Simulation summary

zinc-blende beryllium sulfide (space group F-43m, no. 216), under biaxial strain of +1% in the (110) plane / PET-MAD-S 1.6 (machine-learned potential) / V/N: 14.7 A^3/atom
InGaO2 (space group R-3m) / r2SCAN+rVV10 / theoretical density: 7.18 g/cm3 / energy relative to competing phases: 39 meV per atom / cohesive energy: 4.55 eV per atom / density of states at the Fermi level: 0.01 per eV per atom